- VP₄ (C2/c): r2SCAN meta-GGA cell volume V 652.8 Å³, number of formula units Z 8, volume per atom 16.32 Å³
- In4AsPSb2 (Cm): PET-OMat-S (machine-learned potential) cell volume V (16 atoms) 512.9 Å³, volume per atom 32.06 Å³
- L11 PdAg (R-3m): r2SCAN meta-GGA cell volume V (hexagonal axes) 95.70 Å³, number of formula units Z 3, volume per atom 15.95 Å³
- YSnSbO₆ (P3̄1c): r2SCAN meta-GGA cell volume V 235.6 Å³, number of formula units Z 2, volume per atom 13.09 Å³